First-principles data

Task: estimate the phonons alone in r²SCAN, at 300 K result for L21 Ni₂HfAl.
Answer: electronic mean free path ℓ at room temperature calculated with r²SCAN 3.1 nm

Q: What does phonons alone in r²SCAN, at 300 K give for TiGa₃ (I4/mmm, no. 139)?
A: The electronic mean free path ℓ at room temperature calculated with r²SCAN is 14.8 nm.